First-principles data

Q: What does r2SCAN meta-GGA give for MgAl2CGe (P3m1, trigonal)?
A: The unit cell volume (5 atoms) is 76.61 Å³.

Task: estimate the r2SCAN+rVV10 result for K3AcNp2S6 (C2/m).
Answer: unit cell volume 678.0 Å³, number of formula units Z 2 and volume per atom 28.25 Å³

Task: estimate the r2SCAN+rVV10 result for Li2VO3(OH) (P21).
Answer: unit cell volume (32 atoms) 324.2 Å³

Task: estimate the DFT (PBEsol) result for Bi5As4Te (Immm, orthorhombic).
Answer: unit cell volume (Z = 2) 551.5 Å³